Computed values

MnFeCoNi (P4mm) by PET-OMat-S (machine-learned potential) => volume of the unit cell (4 atoms) 43.38 Å³
TiNiAl6 (C2) by HSE06 hybrid DFT => volume of the unit cell (48 atoms) 713.9 Å³, volume per atom 14.87 Å³
TaMoAs2 (Imm2) by PET-OMAD-S (machine-learned potential) => unit cell volume (8 atoms) 131.5 Å³, volume per atom 16.43 Å³
SiSe2F5 (C2/m) by DFT-LDA => volume of the unit cell (16 atoms) 237.4 Å³
Cu4Ag4Ge (I4/mmm) by vdW-DF-cx => cell volume 261.9 Å³, number of atoms in the cell 18
Al4AsSb3 (Amm2) by PET-OMAD-S (machine-learned potential) => volume of the unit cell 440.0 Å³, number of atoms in the cell 16
Ce4B2N5 (C2/m) by DFT (PBE) => unit cell volume (22 atoms) 297.2 Å³, volume per atom 13.51 Å³
ScMg4Ag3In2 (P4/mmm) by r2SCAN meta-GGA => cell volume 197.0 Å³, number of atoms in the cell 10, volume per atom 19.70 Å³
Mn3Cu3ZnAl5 (P4mm) by DFT (PBEsol) => cell volume V 152.5 Å³, number of formula units Z 1
HfTi3C2N2 (Pmmm) by GFN1-xTB (tight binding) => unit cell volume 80.28 Å³, number of atoms in the cell 8
GdAg3Te3 (R-3) by r2SCAN+rVV10 => cell volume V (hexagonal axes) 1145 Å³, number of atoms in the cell 42
ThCr2Si2-type BaRu2As2 (I4/mmm) by r2SCAN+rVV10 => unit cell volume (10 atoms) 211.3 Å³
HfWO4 (Cmmm) by DFT (PBEsol) => volume of the unit cell (12 atoms) 141.9 Å³, volume per atom 11.83 Å³
Y2AsO (Pmmn) by r2SCAN+rVV10 => cell volume 166.2 Å³, number of atoms in the cell 8, volume per atom 20.77 Å³
Cs4ZnBeSn2Te8 (Cc) by r2SCAN+rVV10 => unit-cell volume (Z = 4) 2548 Å³
Si2GeSn (Pmm2) by DFT (PBEsol) => cell volume V (4 atoms) 95.61 Å³
C54 titanium digermanide (Fddd) by MS-PBEl => volume of the conventional unit cell (24 atoms) 379.6 Å³, volume per atom 15.82 Å³
Si3GeS6Se2 (P1) by PET-MAD-S 1.6+D3(BJ) (machine-learned potential) => unit cell volume 313.0 Å³, number of formula units Z 1
KIOF4 (Cm) by r2SCAN meta-GGA => volume of the conventional unit cell (Z = 2) 243.7 Å³
ZrGa3 (I4/mmm) by DFT-LDA => cell volume V (Z = 2) 131.7 Å³
Fe6Co (R-3m) by r2SCAN+rVV10 => unit cell volume (hexagonal axes) 239.6 Å³, number of formula units Z 3
Cd4HgS3Se2 (Imm2) by PET-OMat-S+D3(BJ) (machine-learned potential) => unit-cell volume 533.7 Å³, number of formula units Z 2
Ti3Mo3Al2 (R32) by r2SCAN meta-GGA => cell volume (hexagonal axes) 376.6 Å³, number of atoms in the cell 24
Pb3Sn2Se2Te3 (I4mm) by DFT (PBE) => unit cell volume 653.1 Å³, number of formula units Z 2, volume per atom 32.66 Å³